DFT results

r²SCAN+rVV10 run on TlCoMn3O8 in Cm finished: net magnetic moment = 0.00 μB per formula unit
r2SCAN meta-GGA run on K8MnGa4Al3O20H4 in P1 finished: net magnetic moment = 0.00 μB per formula unit
HSE06+D3 run on Cs4TaAsS3 in P-1 finished: net magnetic moment = 0.00 μB per formula unit
rSCAN run on lead iron tantalate in Pmm2 (remark: not the ground state) finished: net magnetic moment = 4.85 μB per formula unit
DFT-LDA run on NiPt7 in Fm-3m (remark: doubtful; other calculations of this phase find no net moment) finished: net magnetic moment = 1.64 μB per formula unit
r2SCAN meta-GGA run on Pt6MnCr in P4/mmm (remark: other calculations of this phase find no net moment) finished: net magnetic moment = 7.92 μB per formula unit
r2SCAN meta-GGA run on Al4Hf4KC7 in P-3m1 finished: net magnetic moment = 0.00 μB per formula unit
HSE06+D3 run on kesterite SnZnCuAgSe4 finished: net magnetic moment = 0.00 μB per formula unit